DFT results

Task: estimate the r²SCAN result for Ti₂CuAs₃ (P4̄m2, tetragonal).
Answer: interband ε2 (3 eV) 24 and interband ε2 (5 eV) 9.6

Task: estimate the r²SCAN result for Ca₃Mg₄Rh₄ (Immm, orthorhombic).
Answer: interband ε2 (0.5 eV) 54, interband ε2 (0.75 eV) 47, interband ε2 (1 eV) 35, interband ε2 (1.25 eV) 32, interband ε2 (1.5 eV) 21 and interband ε2 (2 eV) 16